Calculated properties

Formula & Space group & Functional & Result \\
\hline
Li2AuGa & F-43m & MS2 & unit cell volume (Z = 4) 233.0 Å³; volume per atom 14.56 Å³ \\
AcHO & P4$_2$/mmc & r2SCAN+D4 & unit cell volume (Z = 4) 202.8 Å³ \\
cesium lithium cerium bromide (Cs$_3$Li$_2$CeBr$_8$) & P$\bar{3}$m1 & r2SCAN+U & unit cell volume (14 atoms) 548.0 Å³ \\
Ge3S4Se2 & P3m1 & rVV10 & unit cell volume (9 atoms) 193.7 Å³ \\
Ti-Ag-Hg compound Ti$_6$AgHg & Pm$\bar{3}$ & r2SCAN+rVV10 & unit cell volume 135.0 Å³; number of formula units Z 1 \\
tantalum nickel germanide (TaNiGe) & P$\bar{6}$m2 & r2SCAN meta-GGA & unit cell volume 42.25 Å³; number of formula units Z 1 \\
AuCuIn & I4mm & optB88-vdW & unit cell volume 107.5 Å³; number of atoms in the cell 6; volume per atom 17.92 Å³ \\
hafnium aluminum phosphide (Hf$_3$AlP) & Cmcm & r2SCAN meta-GGA & unit cell volume 394.3 Å³; number of formula units Z 4 \\
Ti5Nb & P6/mmm & DFT-LDA & unit cell volume 96.71 Å³; number of atoms in the cell 6 \\
K$_4$CuAgSbBi & Cm & PET-OMAD-S (machine-learned potential) & unit cell volume 527.6 Å³; number of formula units Z 2 \\
hexagonal close-packed Ta & - & revTPSS & unit cell volume 36.39 Å³; number of atoms in the cell 2 \\
tantalum vanadium oxide (TaVO$_5$) & Cm & DFT (PBE) & unit cell volume (14 atoms) 187.2 Å³ \\
Ag-Zn-Bi compound AgZnBi & C2/m & HISS & unit cell volume (12 atoms) 279.6 Å³ \\
SiSn & P63mc & r2SCAN meta-GGA & unit cell volume 108.6 Å³; number of formula units Z 2; volume per atom 27.16 Å³ \\
tungsten molybdenum nitride (WMo$_2$N$_3$) & P$\bar{3}$m1 & DFT-LDA & unit cell volume (Z = 2) 116.9 Å³; volume per atom 9.740 Å³ \\
thallium cadmium zinc fluoride (Tl$_2$CdZnF$_6$) & P4/mmm & SevenNet-0 (machine-learned potential) & unit cell volume 165.8 Å³; number of formula units Z 1 \\
Sc-Sn compound Sc$_5$Sn$_3$ & P6$_3$/mcm & DFT (PBE) & unit cell volume (Z = 2) 377.5 Å³; volume per atom 23.59 Å³ \\
tin lead sulfide (Sn$_3$PbS$_4$) & Pm$\bar{3}$m & SevenNet-l3i5 (machine-learned potential) & unit cell volume (Z = 1) 203.5 Å³ \\
lithium magnesium aluminum oxide (LiMgAlO$_3$) & Imm2 & DFT (PBEsol) & unit cell volume (12 atoms) 100.1 Å³; volume per atom 8.340 Å³ \\
rock-salt PbSe & - & PET-MAD-S 1.6 (machine-learned potential) & unit cell volume 236.7 Å³; number of formula units Z 4; volume per atom 29.59 Å³ \\
rubidium calcium hydride (RbCaH$_3$) & Pm$\bar{3}$m & HSEsol & unit cell volume (5 atoms) 89.76 Å³ \\
In$_4$PN$_3$ & P$\bar{4}$3m & r2SCAN meta-GGA & unit cell volume (Z = 1) 143.0 Å³ \\
NbSiAs & P4/nmm & DFT (PBEsol) & unit cell volume (6 atoms) 95.10 Å³ \\
Y-Ru-Cu-Ga compound Y$_2$RuCu$_3$Ga$_4$ & P$\bar{4}$m2 & r2SCAN meta-GGA & unit cell volume 169.1 Å³; number of formula units Z 1 \\